Calculated properties

We ran r²SCAN on Zr4CuSnC2 (P-6m2) and found that its hull distance is 107 meV atom⁻¹, its cohesive energy Ec is 6.31 eV per atom, its DOS at EF is 0.77 per eV per atom, its band-structure Sommerfeld coefficient γ_band is 14.56 mJ/(mol K²), its ρ is 6.97 g cm⁻³ and its formation energy E_f calculated with spin–orbit coupling (SOC) is -0.665 eV per atom.

When Li2ZrGeTe4 (P2/m) is calculated with r2SCAN+rVV10, the hull distance is 45 meV atom⁻¹, the cohesive energy Ec is 3.73 eV per atom, the DOS at EF is 0.019 per eV per atom, the band-structure Sommerfeld coefficient γ_band is 0.32 mJ/(mol K²), the ρ is 5.51 g cm⁻³ and the formation energy E_f calculated with spin–orbit coupling (SOC) is -0.813 eV per atom.

When LiGeTaO5 (P21/c) is calculated with r²SCAN, the constant-volume heat capacity (Cv, 50 K) is 20.8 J/(mol K), the constant-volume heat capacity (Cv, 100 K) is 58.4 J/(mol K), the constant-volume heat capacity (Cv, 200 K) is 114.4 J/(mol K), the constant-volume heat capacity (Cv, 298 K) is 145.6 J/(mol K), the constant-volume heat capacity (Cv, 600 K) is 181.6 J/(mol K) and the constant-volume heat capacity (Cv, 1000 K) is 192.0 J/(mol K).

We ran r2SCAN+rVV10 on Cu2ZnGeTe3S (Cm) and found that its hull distance is 61 meV atom⁻¹, its cohesive energy Ec is 3.34 eV per atom, its DOS at EF is 0.013 per eV per atom, its band-structure Sommerfeld coefficient γ_band is 0.24 mJ/(mol K²), its ρ is 5.78 g cm⁻³ and its formation energy E_f calculated with spin–orbit coupling (SOC) is -0.262 eV per atom.

We ran PBEsol+DMFT on NiPtCu6 (P4/nmm) and found that its electronic specific heat coefficient is 6.144 mJ/(mol K²).

We ran r²SCAN on TiFeRuGa (I-4m2) and found that its hull distance is 89 meV atom⁻¹, its cohesive energy Ec is 5.05 eV per atom, its DOS at EF is 0.27 per eV per atom, its band-structure Sommerfeld coefficient γ_band is 2.52 mJ/(mol K²) and its ρ is 8.51 g cm⁻³.

We ran r²SCAN on FeNi2Pd5 (Pbam) and found that its hull distance is 44 meV atom⁻¹, its cohesive energy Ec is 4.37 eV per atom, its DOS at EF is 0.62 per eV per atom, its band-structure Sommerfeld coefficient γ_band is 11.76 mJ/(mol K²) and its ρ is 10.72 g cm⁻³.

We ran r²SCAN on BaHo2PdO5 (P4/mbm) and found that its vibrational entropy at 50 K is 18.9 J/(mol K), its vibrational entropy at 100 K is 68.4 J/(mol K), its vibrational entropy at 200 K is 159.3 J/(mol K), its vibrational entropy at 298 K is 228.6 J/(mol K), its vibrational entropy at 600 K is 369.9 J/(mol K) and its vibrational entropy at 1000 K is 480.6 J/(mol K).

When β-ReCl4 (P2/c) is calculated with r2SCAN+rVV10, the vibrational entropy at 50 K is 23.0 J/(mol K), the vibrational entropy at 100 K is 59.5 J/(mol K), the vibrational entropy at 200 K is 120.5 J/(mol K), the vibrational entropy at 298 K is 164.0 J/(mol K), the vibrational entropy at 600 K is 246.5 J/(mol K) and the vibrational entropy at 1000 K is 309.5 J/(mol K).

We ran PBEsol+DMFT on TaFe2S4 (Cm) (using the VFe2S4 cell parameters) (remark: doubtful: the result may owe much to the strain of another method's geometry) and found that its electronic specific heat coefficient is 16.646 mJ/(mol K²).

We ran PBEsol+DMFT on the MgLaRhSi2 (1 0 0) surface (I-4m2) (4.1 Å thick layer) and found that its electronic specific heat coefficient is 7.980 mJ/(mol K²).

When La2NiAu2 (C2/m) is calculated with r²SCAN, the hull distance is 30 meV atom⁻¹, the cohesive energy Ec is 4.58 eV per atom, the DOS at EF is 0.54 per eV per atom, the band-structure Sommerfeld coefficient γ_band is 6.40 mJ/(mol K²), the ρ is 10.02 g cm⁻³ and the formation energy E_f calculated with spin–orbit coupling (SOC) is -0.732 eV per atom.